First-principles data

We ran the study of a defect in HSE06 (with r2SCAN's lattice and size correction) on F on the O site (FO) in BeSiO3 (Ibam) and found that its dopant donor level below the conduction-band bottom, by HSE06 is 2.76 eV, its defect's acceptor level by HSE06, above the valence-band top is 4.80 eV and its defect's deepest level by HSE06, from the nearer band edge is 2.76 eV.